Simulation summary

We ran r²SCAN+rVV10 on Pnma CaTiO3(100) on F-43m SiC(110) and found that its work of separation is 3.08 J/m², its shortest distance across the interface is 1.67 Å and its interface dipole potential step ΔV is -1.85 eV.
We ran r²SCAN+rVV10 on the PtGeSe(010)/LaOF(001) interface and found that its work of separation is 0.80 J/m², its shortest distance across the interface is 2.35 Å and its interface dipole potential step ΔV is 0.39 eV.
When the PbF$_2$(110)/InP(110) interface is calculated with r²SCAN+rVV10, the work of separation is 0.830 J/m², the shortest distance across the interface is 2.13 Å and the interface dipole potential step ΔV is -0.931 eV.
We ran r²SCAN+rVV10 on the rock-salt NbN(100)/ScNbO$_4$(010) interface (remark: this method failed a lab check: work of separation) and found that its work of separation is 1.47 J/m².
We ran r²SCAN+rVV10 on P6/mmm MgB2(0001) on I4/mcm TiSb2(112) and found that its work of separation is 2.23 J/m², its shortest distance across the interface is 2.18 Å and its contact potential difference Φ(MgB$_2$) − Φ(TiSb$_2$) is 1.14 eV.
We ran r²SCAN+rVV10 on the Pd$_4$Se(001)/LaS(100) interface and found that its work of separation is 2.71 J/m², its shortest distance across the interface is 2.32 Å and its contact potential difference Φ(Pd$_4$Se) − Φ(LaS) is 2.75 eV.
We ran r²SCAN+rVV10 on the monoclinic MoTe$_2$(001)/ZrGe(001) interface and found that its work of separation is 0.88 J/m², its shortest distance across the interface is 2.91 Å and its contact potential difference Φ(MoTe$_2$) − Φ(ZrGe) is 0.79 eV.
We ran r²SCAN+rVV10 on the HfIr$_3$(111)/TaB$_2$(0001) interface and found that its work of separation is 5.88 J/m², its shortest distance across the interface is 2.55 Å and its contact potential difference Φ(HfIr$_3$) − Φ(TaB$_2$) is 0.10 eV.
We ran r²SCAN+rVV10 on Mo(110) on ZrO2(110) (polar orthorhombic hafnia structure) (remark: this method failed a lab check: a work of adhesion's change between two substrates) and found that its work of separation is 1.94 J/m², its work of adhesion W$_{ad}$ (at most 2γ_metal) is 1.94 J/m² and its wetting angle is 115 degrees.
We ran r²SCAN+rVV10 on the TaO$_2$(100)/SrMg$_2$Bi$_2$(0001) interface (remark: this method failed a lab check: work of separation) and found that its work of separation is 0.98 J/m².
We ran r²SCAN+rVV10 on the In(110)/NdTe(100) interface and found that its work of separation is 1.22 J/m², its shortest distance across the interface is 3.31 Å and its contact potential difference Φ(In) − Φ(NdTe) is 0.973 eV.
We ran r²SCAN+rVV10 on C2/m Hf2Te(001) on I4/mmm HfH2(101) and found that its work of separation is 1.33 J/m², its shortest distance across the interface is 2.08 Å and its contact potential difference Φ(Hf$_2$Te) − Φ(HfH$_2$) is -0.350 eV.
We ran r²SCAN+rVV10 on the SrO(100)/MgCN$_2$(11$\bar{2}$0) interface, fit 3 and found that its work of separation is 0.617 J/m², its shortest distance across the interface is 2.00 Å and its interface dipole potential step ΔV is -1.12 eV.
When the TaSb$_2$(001)/Lu$_2$WO$_6$(001) interface is calculated with r²SCAN+rVV10 (remark: this method failed a lab check: work of separation), the work of separation is 2.34 J/m².
We ran r²SCAN+rVV10 on the Ho(10$\bar{1}$0)/AlInP$_2$(100) [zincblende (110)] interface (remark: this method failed a lab check: work of separation) and found that its work of separation is 2.40 J/m².
We ran r²SCAN+rVV10 on the Ag$_2$SiS$_3$(10$\bar{1}$)/YI$_3$(0001) interface and found that its work of separation is 0.170 J/m², its shortest distance across the interface is 2.98 Å and its interface dipole potential step ΔV is 0.487 eV.